{"formula": "melt-quenched amorphous Zn21.7Ga15.1In7.5O55.7", "xc": "r2SCAN+rVV10", "remark": "a learned potential made the glass", "density [g/cm³]": 5.663, "Young's modulus [GPa]": 99.981, "mean coordination of the cations": 4.567, "mean bond length [Å]": 1.994, "formation energy [eV/atom]": -1.756}
{"formula": "scandium orthoaluminate", "sg": "Cmc21, No. 36", "xc": "r²SCAN", "density [g/cm³]": 3.34, "cohesive energy [eV/atom]": 6.69, "experimental value": "ScAlO3 (perovskite, Pnma): density 4.28 g/cm³"}
{"formula": "Ti2Mn3Si", "sg": "P63/mmc", "xc": "PBEsol", "density [g/cm³]": 6.46, "energy above competing phases [meV/atom]": -8, "states at Fermi level [per eV per atom]": 0.96}
{"formula": "melt-quenched amorphous Si19.3Mg8.3Y6Sc4.2O62.2", "xc": "a learned potential", "density [g/cm³]": 3.136, "number density [atoms/nm³]": 76.660, "mean coordination of the cations": 4.796}
{"formula": "LaCu2Au4", "sg": "Pc", "xc": "r²SCAN", "density [g/cm³]": 13.60, "energy above competing phases [meV/atom]": 24, "cohesive energy [eV/atom]": 4.09, "states at Fermi level [per eV per atom]": 0.40}
{"formula": "melt-quenched amorphous In21.8Si10.7Sn4.4O63", "xc": "r2SCAN+rVV10", "remark": "a learned potential made the glass", "density [g/cm³]": 5.525, "Young's modulus [GPa]": 97.131, "mean coordination of the cations": 5.183, "mean bond length [Å]": 2.024, "formation energy [eV/atom]": -2.145}
{"formula": "Pt3CdAg", "sg": "P2/m", "xc": "PBEsol", "density [g/cm³]": 16.91, "mean distance to the nearest neighbour [Å]": 2.794, "lattice constant a [Å]": 4.833, "lattice constant b [Å]": 2.812, "lattice constant c [Å]": 11.74, "β of the conventional cell [°]": 97.28}
{"formula": "melt-quenched amorphous germanium-selenium (42 at.% Ge and 58 at.% Se)", "xc": "r2SCAN+rVV10", "remark": "a learned potential made the glass", "density [g/cm³]": 4.529, "Young's modulus [GPa]": 22.251, "mean coordination": 2.820, "mean bond length [Å]": 2.430, "formation energy [eV/atom]": -0.168}
{"formula": "TlSrO2", "sg": "Cmmm, No. 65", "xc": "r²SCAN", "density [g/cm³]": 8.02, "energy above competing phases [meV/atom]": 38, "cohesive energy [eV/atom]": 4.24}
{"formula": "B2 LaTl", "xc": "r2SCAN+rVV10", "density [g/cm³]": 9.24, "cohesive energy [eV/atom]": 3.84, "states at Fermi level [per eV per atom]": 0.716}
{"formula": "quadruple perovskite BiMn7O12", "sg": "Cm, No. 8", "xc": "r2SCAN+U", "density [g/cm³]": 6.20}
{"formula": "Co4Ga3Ge", "sg": "R3", "xc": "r²SCAN", "density [g/cm³]": 8.82, "energy above competing phases [meV/atom]": 50, "cohesive energy [eV/atom]": 4.03, "states at Fermi level [per eV per atom]": 0.77}
{"formula": "CuGeAsTe", "sg": "R3m, No. 160", "xc": "r²SCAN", "density [g/cm³]": 5.726, "mean distance to the nearest neighbour [Å]": 2.439, "lattice constant a [Å]": 4.113, "lattice constant c [Å]": 20.11, "mean distance from the Ge site to its 4 nearest neighbours [Å]": 2.574}
{"formula": "Zn8WP8Se7S16", "sg": "Cm, No. 8", "xc": "r2SCAN+D4", "density [g/cm³]": 3.98, "energy above competing phases [meV/atom]": 184}
{"formula": "melt-quenched amorphous Hf24Si9.3O66.7", "xc": "r2SCAN+rVV10", "remark": "a learned potential made the glass", "density [g/cm³]": 7.382, "Young's modulus [GPa]": 113.801, "mean coordination of the cations": 5.705, "mean bond length [Å]": 2.012, "formation energy [eV/atom]": -3.489}
{"formula": "Ta3AgSi", "sg": "Cm, No. 8", "xc": "r²SCAN", "density [g/cm³]": 13.40, "energy above competing phases [meV/atom]": 103, "cohesive energy [eV/atom]": 6.56, "states at Fermi level [per eV per atom]": 0.55}